DFT results

formula, space group, method, result
K2NpO2Br4, C2/m, r2SCAN+U, absolute local spin moment on Np including SOC 0.75 μ_B
monoclinic K2U2PuSe6, C2/m, r2SCAN+rVV10, absolute local spin moment on U including SOC 2.20 μ_B; absolute local spin moment on Pu including SOC 4.69 μ_B
hexagonal AmTa4O11, P6322, DFT-r2SCAN, absolute local spin moment on Am including SOC 5.83 μ_B; total spin magnetization with SOC 6.75 μB per formula unit
monoclinic ordered TiI1.5Cl1.5, Pm, r2SCAN+U+rVV10, absolute local spin moment on Ti including SOC 0.78 μ_B